First-principles data

Mg₄Ti₅N₉ (C2/m) / DFT-r2SCAN / lowest plasma frequency ωp along any direction 2.05 eV / plasma frequency maximized over polarization directions 3.37 eV / plasma frequency along the a axis 2.14 eV / plasma frequency for light polarized along b 3.37 eV / plasma frequency ωp along c 2.21 eV / r.m.s. velocity on the Fermi surface 4.16 10⁵ m/s